DFT results

| Crystal | Space group | Theory | ωp [eV] | Fermi velocity vF (rms) [×10⁵ m/s] | ρλ [×10⁻¹⁶ Ω m²] | Plasma frequency along the direction where it is lowest [eV] | max. plasma freq. [eV] | Product of bulk resistivity and mean free path (ρ0λ) along the optimal axis [×10⁻¹⁶ Ω m²] |
|---|---|---|---|---|---|---|---|---|
| Rh8Al | I4/mmm | r2SCAN meta-GGA | 4.61 | 3.11 | 8.02 | 4.48 | 4.86 | 7.05 |
| Sr2Pd3Zn4Al | P-4m2 | r2SCAN meta-GGA | 4.94 | 6.71 | 14.3 | 4.12 | 5.30 | 12.3 |
| Sn₂PtPdSr | P4/nmm | r2SCAN meta-GGA | 5.08 | 7.35 | 14.3 | 3.03 | 5.84 | 10.7 |
| PtPd₂Mg₈ | Immm | r2SCAN meta-GGA | 5.30 | 8.29 | 15.2 | 3.77 | 6.11 | 11.9 |
| MgLa₂ | I4/mmm | r2SCAN meta-GGA | 3.42 | 4.81 | 21.3 | 3.33 | 3.58 | 20.2 |
| Ti₅Mg₂C₃ | R3̄m | r2SCAN meta-GGA | 3.31 | 3.76 | 18.0 | 1.45 | 3.93 | 13.1 |
| Zr₄CBi₂N | P3̄m1 | r2SCAN meta-GGA | 4.60 | 5.78 | 14.4 | 3.28 | 5.13 | 11.6 |
| Rh₂NiLa₈C | P2/m | r2SCAN meta-GGA | 1.71 | 1.74 | 32.4 | 1.45 | 2.00 | 24.4 |
| In₃Rh₃Mg₂ | Immm | r2SCAN meta-GGA | 4.46 | 6.37 | 16.7 | 3.29 | 5.85 | 9.59 |
| Zn₂AuTa | P4mm | r2SCAN meta-GGA | 5.62 | 8.30 | 13.2 | 4.60 | 6.07 | 11.1 |
| Na4LiCe3Se8 | R-3m | r2SCAN+rVV10 | 0.13 | 0.11 | 388 | 0.02 | 0.16 | 262 |
| IrMo₄Nb₅ | P4/mmm | r2SCAN meta-GGA | 4.85 | 5.33 | 12.2 | 4.03 | 5.21 | 10.5 |
| Ag₂La₂GeSi | P3m1 | r2SCAN meta-GGA | 1.32 | 3.71 | 123 | 0.74 | 1.53 | 95.9 |
| Sc4SiC2Sb | P-6m2 | r2SCAN meta-GGA | 4.78 | 7.16 | 18.1 | 0.99 | 5.81 | 12.4 |
| Rh2MoO6 | P42/mnm | r2SCAN meta-GGA | 1.15 | 1.45 | 62.6 | 1.11 | 1.24 | 51.4 |
| Ga₃ZnAu₄La₂ | P4̄m2 | r2SCAN meta-GGA | 4.26 | 5.18 | 15.1 | 2.93 | 4.79 | 11.9 |